DFT results

According to HSE12s, Al₃Hf₆CN₂ (C2/m, No. 12) has a calculated band gap of 0.00 eV.

According to DFT (r2SCAN), Chevrel-phase Mo₆LaSe₈ has a field gradient Vzz (La) of -10.1 ×10²¹ V/m², a field gradient's asymmetry (La) of 0.00, a quadrupole coupling size (La) of 50.1 MHz, a highest NQR line (La) of 10.7 MHz, a field gradient Vzz (Mo) of -3.21 ×10²¹ V/m² and a field gradient's asymmetry (Mo) of 0.50.

At the DFT (r2SCAN) level, Ba3Ga2N4 (Pnna) (at 600 K) shows a lattice thermal conductivity of 1.3 W/(m K), an isotopically pure lattice thermal conductivity of 1.3 W/(m K), a lattice thermal conductivity in 100 nm grains of 1.2 W/(m K), a lattice thermal diffusivity of 0.60 mm²/s, an isochoric heat capacity of 2.17 MJ/(m³ K) and a heat capacity weighted anharmonic linewidth percent of frequency of 5.5.

According to DFT (LDA), In₂Pb₂STe₄ (P3̄m1, No. 164) has a density of states within about 0.2 eV of the Fermi level of 0.129 states/eV per atom, a shear modulus (Hill average) of 13.48 GPa, a Young's modulus (Hill average) of 36.16 GPa, an elastic constant C11 of 73.40 GPa, an elastic constant C12 of 34.91 GPa and an elastic constant C13 of 26.12 GPa.